First-principles data

DFT (PBEsol) predicts that Y₂HfP₃ (I4/mmm) has an in-plane ρ_0 × λ (⊥ c) of 19.62 10⁻¹⁶ Ω m², a ρ_0 × λ (∥ c) of 19.49 10⁻¹⁶ Ω m², a ν_VRH of 0.226, a longitudinal sound velocity v_l (polycrystalline) of 5.824 km s⁻¹, a transverse sound velocity v_t of the polycrystalline aggregate of 3.466 km s⁻¹ and a Debye temperature Θ_D from the average sound velocity of 419.4 K.